HfTi$_2$Ni$_3$PdAs$_4$ [Pm]; DFT (r2SCAN); N_5d(E$_F$) of Hf in states/(eV·Hf atom): 0.15; N_3d(E$_F$) of Ti in states/(eV·Ti atom): 0.34; N_3d(E$_F$) of Ni in states/(eV·Ni atom): 0.14; N_4d(E$_F$) of Pd in states/(eV·Pd atom): 0.058; N_4s(E$_F$) of As in states/(eV·As atom): 0.003; N_4p(E$_F$) of As in states/(eV·As atom): 0.057